{"formula": "Li2Au2Si", "sg": "Fdd2", "xc": "r²SCAN", "density [g/cc]": 7.68, "E_coh [eV per atom]": 3.30, "total density of states (TDOS) at E_F [per eV per atom]": 0.17}
{"formula": "potassium tin phosphide (KSnP)", "sg": "P6₃mc", "xc": "PET-OMAD-S+D3(BJ) (machine-learned potential)", "remark": "doubtful", "average κ_L at 300 K [W m⁻¹ K⁻¹]": 3.430, "lattice thermal conductivity perpendicular to the c axis at 300 K [W m⁻¹ K⁻¹]": 3.846, "lattice thermal conductivity κ_L along c at 300 K [W m⁻¹ K⁻¹]": 2.599, "κ_l,avg (300 K, no isotope scattering) [W m⁻¹ K⁻¹]": 3.510}